SevenNet-l3i5 (machine-learned potential) gives Li2SiTe3 (Cc) a cell volume V (Z = 4) of 709.7 Å³.

r²SCAN+rVV10 predicts that RhBi3 (Im-3) has a cell volume V of 900.2 Å³ and a number of formula units Z of 8.

PET-OMat-S (machine-learned potential) gives TiPtGe2 (Pmc21) a cell volume V of 136.6 Å³ and a number of formula units Z of 2.

HSE gives CaNb2O4 (Pbcn) a cell volume V (28 atoms) of 349.2 Å³ and a volume per atom of 12.47 Å³.

HSEsol gives Cs7MnPd4I24 (Cm) a cell volume V of 2846 Å³, a number of formula units Z of 2 and a volume per atom of 39.53 Å³.

GGA-PBEsol gives SnO2 (tin(IV) oxide) (P6_222) a cell volume V of 203.4 Å³ and a number of formula units Z of 3.

SevenNet-l3i5 (machine-learned potential) predicts that FeCoPtNi (Pmmm) has a cell volume V (4 atoms) of 49.03 Å³ and a volume per atom of 12.26 Å³.

r²SCAN predicts that Ag3Ge3P6Sn2 (I-43m) has a cell volume V (Z = 4) of 1172 Å³.

r²SCAN gives BaSrMgIn (F-43m) a cell volume V of 595.0 Å³ and a number of atoms in the cell of 16.

r²SCAN gives SrLa4Ti4O15 (P321) a cell volume V of 293.3 Å³ and a number of formula units Z of 1.

r²SCAN gives O3-sodium cobalt oxide (R-3m) a cell volume V (hexagonal axes) of 111.3 Å³ and a number of atoms in the cell of 12.

GGA-PBEsol predicts that Cu3Ni5 (Cmmm) has a cell volume V (16 atoms) of 170.8 Å³.